Calculated properties

## AgAl4Co4Cu3Ni4 (No. 71)
hybrid DFT (HSE06) results
remark: doubtful
cell volume V: 396.6 Å³
number of atoms in the cell: 32
volume per atom: 12.39 Å³

## Al4OsRu (No. 26)
DFT (r2SCAN) results
cell volume V (Z = 2): 166.8 Å³

## open-framework elemental silicon (Si24)
DFT (PBEsol) results
cell volume V (24 atoms): 518.0 Å³

## Zr3Ni (P4/mmm)
DFT (PBEsol) results
cell volume V: 75.64 Å³
number of formula units Z: 1

## Al2SSe (No. 187)
PET-OMat-S+D3(BJ) (machine-learned potential) results
cell volume V: 183.3 Å³
number of formula units Z: 2

## CsCl-type GaRu
DFT (PBE) results
cell volume V: 27.76 Å³
number of atoms in the cell: 2

## Pt3Cu (P-6m2)
EAM (force field) results
cell volume V: 56.02 Å³
number of formula units Z: 1
volume per atom: 14.01 Å³

## B2 IrSc (No. 221)
BLYP results
cell volume V: 35.04 Å³
number of formula units Z: 1